| Formula | Space group | Functional | Result |
|---|---|---|---|
| ordered Hf0.25Zr0.75V2 | #160 | DFT-r2SCAN | maximum ρλ over the transport axes 13.7 ×10⁻¹⁶ Ω m²; spin polarization of the current 11 % |
| Mg4TiTa3N8 | R-3m | DFT-r2SCAN | maximum ρλ over the transport axes 36.1 ×10⁻¹⁶ Ω m² |